r2SCAN+D3(BJ) predicts that C6H12Cl2HgN4Te3 (P-1, no. 2) has a unit cell volume of 779.0 Å³ and a number of formula units Z of 2.

r²SCAN predicts that La3Cu3Bi4 (I-43d, no. 220) has a unit cell volume (40 atoms) of 1024 Å³.

MACE-MPA-0 (machine-learned potential) predicts that NiPdPt2Co4O8 (C2/m) has a unit cell volume of 344.1 Å³ and a number of atoms in the cell of 32.

r2SCAN+rVV10 gives breithauptite (NiSb) (P63/mmc) a unit cell volume of 67.68 Å³ and a number of atoms in the cell of 4.

r²SCAN gives CsDy2Cu3S5 (Cmc21, no. 36) a unit cell volume (Z = 4) of 941.6 Å³.

r2SCAN+SOC gives ordered Ga0.8Al0.2P0.8As0.2 (Imm2, no. 44) a unit cell volume (20 atoms) of 415.8 Å³.

PBE+D3(BJ) gives WMo2ReS8 (Imm2) a unit cell volume of 412.2 Å³ and a number of formula units Z of 2.

vdW-DF-cx gives Ca2PtNi3 (R-3m) a unit cell volume (hexagonal axes) of 282.8 Å³ and a number of formula units Z of 3.

r²SCAN gives ordered In0.2Ga0.2Al0.6Sb (Imm2, no. 44) a unit cell volume (20 atoms) of 608.4 Å³.

r²SCAN predicts that β-ZrNBr has a unit cell volume (hexagonal axes) of 350.1 Å³ and a number of atoms in the cell of 18.

r²SCAN predicts that CaMo6Se8 (R-3, no. 148) has a unit cell volume (hexagonal axes, 45 atoms) of 951.3 Å³.

MACE-MPA-0 (machine-learned potential) predicts that Zn2OS (I-42d) has a unit cell volume (Z = 4) of 252.5 Å³.

r²SCAN gives FeRuAl2 (P2/m, no. 10) a unit cell volume of 104.2 Å³ and a number of atoms in the cell of 8.

r²SCAN gives ErV3O9 (C2/c, no. 15) a unit cell volume of 933.9 Å³ and a number of atoms in the cell of 52.

r²SCAN gives LiMnAg (P4/nmm, no. 129) a unit cell volume of 96.18 Å³ and a number of atoms in the cell of 6.

r2SCAN+U+rVV10 gives Cs2RbNiBr6 (P-3m1, no. 164) a unit cell volume of 390.2 Å³ and a number of formula units Z of 1.

PBEsol predicts that Sc2Ti2O7 (C2/m) has a unit cell volume of 285.1 Å³, a number of atoms in the cell of 22 and a volume per atom of 12.96 Å³.

PBEsol predicts that ordered Mg0.6Zn0.2Cd0.2 (Imm2, no. 44) has a unit cell volume (10 atoms) of 205.7 Å³ and a volume per atom of 20.57 Å³.

r²SCAN predicts that LaNd2Co (Pnma, no. 62) has a unit cell volume (Z = 4) of 463.8 Å³.

r2SCAN+U predicts that Sr3MnO5 (P4/mmm, no. 123) has a unit cell volume (18 atoms) of 250.0 Å³.

LDA predicts that 4H-SiC has a unit cell volume (Z = 4) of 81.70 Å³.

PBEsol predicts that Ta8AgAu3 (P1) (remark: doubtful: it relaxed to a cell whose proportions differ from the given one's by over 8%) has a unit cell volume (12 atoms) of 209.1 Å³.

PET-OMat-S (machine-learned potential) gives Rb2TeF6 (Fm-3m, no. 225) a unit cell volume (36 atoms) of 764.3 Å³.

HISS gives Fe3SiO (Cmcm) a unit cell volume (20 atoms) of 240.0 Å³.